Formula & Symmetry & experiment & Theory & Result \\
\hline
SnBaN2 & I-42d, #122 & - & DFT (r2SCAN) & electron effective mass in the ab plane 0.36 m_0; electron mass parallel to the c-axis 0.29 m_0 \\
PuBe2KCl8 & R-3, #148 & - & r²SCAN+rVV10 & electron effective mass in the ab plane 21 m_0 \\
Sr3Ga2N4 & C2/c & - & DFT (r2SCAN) & electron effective mass along the b axis 0.23 m_0; electron effective mass me* at 27° from c 0.25 m_0; effective mass of electrons at an angle of 2° to [101] 0.31 m_0 \\
V2CdCs2O6Cl2 & Cm, #8 & - & DFT (r2SCAN) & me* (3° from a*) 7.4 m_0; electron effective mass along the b axis 11 m_0 \\
MnPb5Sb2O11 & Cmcm, #63 & - & r²SCAN+U & electron mass parallel to the c-axis 0.27 m_0; effective mass of electrons along the crystallographic a axis 0.29 m_0; electron effective mass along the b axis 0.31 m_0 \\
C16H16O7 & Fdd2, #43 & - & r²SCAN+rVV10 & electron mass parallel to the c-axis 2.4 m_0; electron effective mass along the b axis 3.6 m_0; effective mass of electrons along the crystallographic a axis 7.2 m_0 \\
Ca(BF4)2 (calcium tetrafluoroborate) & C2/m, #12 & - & DFT (r2SCAN) & electron effective mass me* at 8° from c 0.72 m_0; electron effective mass perpendicular to that direction 0.81 m_0 \\
C13H16N4O2 & P-1, #2 & - & r²SCAN+rVV10 & me* (5° from a*) 1.4 m_0; effective mass of electrons at an angle of 17° to [011] 3.7 m_0; effective mass of electrons at an angle of 16° to [01−1] 9.0 m_0 \\
InAsF6 & R-3 & - & DFT (r2SCAN) & electron effective mass in the ab plane 0.74 m_0; electron mass parallel to the c-axis 1.2 m_0 \\
Tl3GeF7 & Cm, #8 & - & r²SCAN+rVV10 & effective mass of electrons along the crystallographic a axis 0.66 m_0; electron effective mass along the b axis 0.68 m_0; electron effective mass perpendicular to the ab plane 2.8 m_0 \\
CaMnS2O8 & C2/m, #12 & - & r²SCAN+U & effective mass of electrons at an angle of 15° to [10−1] 6.6 m_0; effective mass of electrons at an angle of 22° to [101] 7.0 m_0; electron effective mass along the b axis 7.7 m_0 \\
La2SnO2S3 & Pnma & - & DFT (r2SCAN) & electron effective mass along the b axis 0.58 m_0; effective mass of electrons along the crystallographic a axis 0.66 m_0; electron mass parallel to the c-axis 0.73 m_0 \\
TiOF (titanium(III) oxyfluoride) & P41212, #92 & - & r²SCAN+U & electron effective mass in the ab plane 2.7 m_0; electron mass parallel to the c-axis 3.2 m_0 \\
H2TeCl6 & C2/c, #15 & - & r²SCAN+rVV10 & electron effective mass along the b axis 4.2 m_0; effective mass of electrons at an angle of 25° to [101] 4.7 m_0; effective mass of electrons at an angle of 12° to [10−1] 5.0 m_0 \\
Ca3K2Si3O10 & C2/c, #15 & - & DFT (r2SCAN) & electron effective mass in a direction tilted 3 degrees from the a axis 0.45 m_0; electron effective mass along the b axis 0.47 m_0; electron m* at 3° relative to the a–b plane normal 0.49 m_0 \\
PbS (lead monosulfide) & P63mc, #186 & PbS (Fm-3m): electron mass = 0.16 m_e (300 K, n-type, 1-17e17 cm-3, apparent Faraday mass assuming spherical energy surfaces, Faraday rotation); PbS (halite, Fm-3m): electron mass = 0.16 m_e & r²SCAN+rVV10 & electron effective mass in the ab plane 0.26 m_0; electron mass parallel to the c-axis 0.18 m_0 \\